Calculated properties

Within DFT (r2SCAN), Ga₅Rh₂Y [Immm, #71] is found to have a mean Bader basin volume V_Bader of Y of 16.8 Å³, a mean Bader basin volume V_Bader of Rh of 20.8 Å³ and a mean Bader basin volume V_Bader of Ga of 16.0 Å³.
La2Ag2O2TeSe [P4mm] was studied in r²SCAN+SOC, where its equilibrium electron-hole pair density of the undoped crystal at 900 K equals 5e+15 cm⁻³.
Sr4AlMoO8 [Cmmm] was studied in r²SCAN+U, where its electron effective mass along [100] equals 0.72 m₀ and its electron effective mass me* along the c direction equals 1.1 m₀.
LiCsB₂Cl₈ [R-3, #148] was studied in r²SCAN+rVV10, where its hull distance equals 16 meV per atom, its cohesive energy Ec equals 3.68 eV per atom and its crystallographic density Dx equals 2.66 g/cm3.
Sn₂RhMg₈ [Immm, #71] was studied in DFT (r2SCAN), where its lightness (L*) equals 85, its CIELAB red-green coordinate a* equals -2, its CIE 1976 b* coordinate equals 0.00 and its metric chroma C*ab equals 3.
Zr2Cu3Ga [Fmmm] was studied in DFT (r2SCAN), where its energy width ΔE of the hyperbolic window equals 0.00 eV and its average imaginary part of the interband relative permittivity (800–2500 nm) equals 34.
Within r²SCAN+rVV10, ULi₂K₂Se₄ [C2/m, #12] (temperature: 300 K) is found to have a median heat-carrier speed in the least thermally conductive direction of 1.1 km/s and a median relaxation time τ of the heat carriers in the most thermally resistive direction of 11 ps.
In₅LiLa [P4/mmm, #123] was studied in hybrid DFT (HSE06), where its formation energy from the elements equals -0.4 eV per atom.